Crystal, Space group, System, Theory, Result
Sn3O5Te, "P21/m, #11", -, r2SCAN+rVV10, mean atomic volume 15.7 A^3/atom
CaLa2Te4, "I-42d, #122", -, Boltzmann equation in r2SCAN+rVV10, "wave-like tunneling fraction of the lattice thermal conductivity at room temperature from the Boltzmann transport equation with r2SCAN 18.98 %; anisotropy factor κ_lat(max)/κ_lat(min) at room temperature from the BTE with the r2SCAN meta-GGA 1.03; lattice contribution to the thermal conductivity along the least conducting axis at room temperature, calculated by solving the BTE with the r²SCAN functional 0.98 W m-1 K-1; mean relative phonon linewidth at room temperature (BTE, r2SCAN) 2.33 %; isotropic average of the lattice thermal conductivity tensor at room temperature (Boltzmann transport, r2SCAN meta-GGA) 0.99 W m-1 K-1"
eldfellite-type NaV(SO4)2, -, at a temperature of 300 K, r2SCAN+U, κ-weighted median phonon speed 2.8 km/s
(010) Sc7AsS5 surface, "Cmcm, #63", "top layer As, then 2 S and 2 Sc", r2SCAN meta-GGA, surface energy σ 1.32 J m-2